Computed values

[revTPSS] IrBi2 [No. 225]: unit cell volume = 294.1 Å³, number of formula units Z = 4
[HSE06] PbSrSTe [R3m]: volume of the conventional unit cell (hexagonal axes, 12 atoms) = 378.6 Å³
[r2SCAN+rVV10] BaLiGe2 [No. 62]: volume of the unit cell (16 atoms) = 404.6 Å³
[HSE06] Ga2AlIrO6 [P21/m]: volume of the unit cell (Z = 2) = 211.0 Å³, volume per atom = 10.55 Å³
[PBEsol] Al5In2P7 [No. 119]: conventional cell volume = 609.0 Å³, number of atoms in the cell = 28
[PBEsol] Cu2MnSn [Cmcm]: cell volume V (Z = 4) = 227.2 Å³
[r2SCAN+rVV10] Ag2Sb3Te3Se2 [I4/mmm]: unit cell volume = 576.6 Å³, number of formula units Z = 2
[r2SCAN] Cu2SrAs2 [No. 129]: unit cell volume (Z = 2) = 186.2 Å³, volume per atom = 18.62 Å³
[MS2] AuPt [No. 129]: unit-cell volume (4 atoms) = 63.37 Å³, volume per atom = 15.84 Å³
[HSE06] MoV2Ti [No. 71]: unit cell volume = 116.1 Å³, number of formula units Z = 2
[r2SCAN] Al3TcB8 [No. 69]: cell volume = 403.7 Å³, number of atoms in the cell = 48
[PET-OMAD-S+D3(BJ) (machine-learned potential)] ordered InAl0.5Ga0.5Se3 [No. 1]: volume of the unit cell (10 atoms) = 250.3 Å³
[r2SCAN+rVV10] Ca3Sb4 [No. 63]: unit-cell volume = 820.7 Å³, number of formula units Z = 4, volume per atom = 29.31 Å³
[r2SCAN] TiNbGa [P63/mmc]: unit cell volume = 97.50 Å³, number of formula units Z = 2
[PET-OMat-S (machine-learned potential)] ordered Cs0.5K0.5ZnP [No. 164]: cell volume = 162.4 Å³, number of atoms in the cell = 6
[r2SCAN+rVV10] orthorhombic palladium disulfide: cell volume V (12 atoms) = 228.6 Å³